Simulation summary

orthorhombic Ru<sub>6</sub>Ti<sub>5</sub>Sb (space group Immm) was studied in DFT-r2SCAN, where its field gradient Vzz (Sb) equals 2.06 ×10²¹ V/m², its field gradient's asymmetry (Sb) equals 0.77, its quadrupole coupling size (Sb) equals 27.1 MHz and its highest NQR line (Sb) equals 7.44 MHz.

Within r2SCAN+rVV10, monoclinic C<sub>4</sub>H<sub>12</sub>I<sub>4</sub>PtS<sub>2</sub> (space group P2<sub>1</sub>/c) is found to have a field gradient Vzz (S) of -17.4 ×10²¹ V/m², a field gradient's asymmetry (S) of 0.34, a quadrupole coupling size (S) of 29.2 MHz and a highest NQR line (S) of 14.9 MHz.

orthorhombic CsIOF<sub>4</sub> (space group Pnma) was studied in DFT-r2SCAN, where its field gradient Vzz (Cs) equals 2.26 ×10²¹ V/m², its field gradient's asymmetry (Cs) equals 0.40, its quadrupole coupling size (Cs) equals 0.188 MHz, its highest NQR line (Cs) equals 0.040 MHz, its field gradient Vzz (I) equals -86.7 ×10²¹ V/m² and its field gradient's asymmetry (I) equals 0.01.

tetragonal In<sub>7</sub>Ba<sub>2</sub>Si (space group P-4m2) was studied in DFT-r2SCAN, where its field gradient Vzz (Ba) equals 1.72 ×10²¹ V/m², its field gradient's asymmetry (Ba) equals 0.46, its quadrupole coupling size (Ba) equals 9.80 MHz, its highest NQR line (Ba) equals 5.08 MHz, its field gradient Vzz (Si) equals -3.89 ×10²¹ V/m² and its field gradient's asymmetry (Si) equals 0.00.

Within r2SCAN+U, cubic Mn<sub>4</sub>Na<sub>3</sub>F<sub>12</sub> (space group Im-3) is found to have a field gradient Vzz (Na) of 1.90 ×10²¹ V/m², a field gradient's asymmetry (Na) of 0.27, a quadrupole coupling size (Na) of 4.77 MHz, a highest NQR line (Na) of 2.41 MHz, a field gradient Vzz (Mn) of 1.22 ×10²¹ V/m² and a field gradient's asymmetry (Mn) of 0.00.

monoclinic IrRh<sub>2</sub>Se<sub>6</sub> (space group C2/m) was studied in DFT-r2SCAN, where its field gradient Vzz (Rh) equals -4.29 ×10²¹ V/m² and its field gradient's asymmetry (Rh) equals 0.74.

trigonal YSrCsCl<sub>6</sub> (space group P312) was studied in r2SCAN+rVV10, where its field gradient Vzz (Cs) equals -0.24 ×10²¹ V/m², its field gradient's asymmetry (Cs) equals 0.00, its quadrupole coupling size (Cs) equals 0.020 MHz, its highest NQR line (Cs) equals 0.004 MHz, its field gradient Vzz (Sr) equals 1.86 ×10²¹ V/m² and its field gradient's asymmetry (Sr) equals 0.00.

Within r2SCAN+rVV10, rhombohedral YKSe<sub>2</sub> (space group R-3m) is found to have a field gradient Vzz (Se) of -0.166 ×10²¹ V/m² and a field gradient's asymmetry (Se) of 0.00.

orthorhombic IrRhCa<sub>2</sub>Ge<sub>2</sub> (space group Ibam) was studied in DFT-r2SCAN, where its field gradient Vzz (Ca) equals -1.02 ×10²¹ V/m², its field gradient's asymmetry (Ca) equals 0.03, its quadrupole coupling size (Ca) equals 1.01 MHz and its highest NQR line (Ca) equals 0.216 MHz.

orthorhombic CuRhZr (space group Cmcm) was studied in DFT-r2SCAN, where its field gradient Vzz (Cu) equals 4.82 ×10²¹ V/m², its field gradient's asymmetry (Cu) equals 0.04, its quadrupole coupling size (Cu) equals 25.7 MHz and its highest NQR line (Cu) equals 12.8 MHz.

Within DFT-r2SCAN, tetragonal NiV<sub>2</sub>Ge (space group P4/mmm) is found to have a field gradient Vzz (V) of -2.34 ×10²¹ V/m², a field gradient's asymmetry (V) of 0.98, a quadrupole coupling size (V) of 2.94 MHz, a highest NQR line (V) of 0.565 MHz, a field gradient Vzz (Ni) of -4.56 ×10²¹ V/m² and a field gradient's asymmetry (Ni) of 0.00.

Within DFT-r2SCAN, Ba(NO₃)Cl (space group Pnma, orthorhombic) is found to have a field gradient Vzz (Ba) of 4.27 ×10²¹ V/m², a field gradient's asymmetry (Ba) of 0.68, a quadrupole coupling size (Ba) of 24.4 MHz, a highest NQR line (Ba) of 13.1 MHz, a field gradient Vzz (N) of -0.39 ×10²¹ V/m² and a field gradient's asymmetry (N) of 0.33.